DFT results

PBEsol+DMFT run on tetragonal NaLi2CrO4 (I-42m), at p = 2.5 GPa finished: Sommerfeld coefficient = 62.920 mJ/(mol K²)
PBEsol+DMFT run on monoclinic Cu2VTeS3 (Cm), biaxially strained by -0.75% in the (001) plane finished: Sommerfeld coefficient = 11.844 mJ/(mol K²)
PBEsol+DMFT run on tetragonal VCo3Al2 (P4/mmm), -1.2% strain applied along the [001] axis finished: Sommerfeld coefficient = 35.334 mJ/(mol K²)
PBEsol+DMFT run on tetragonal TiW2CrN2 (P4mm) finished: Sommerfeld coefficient = 4.578 mJ/(mol K²)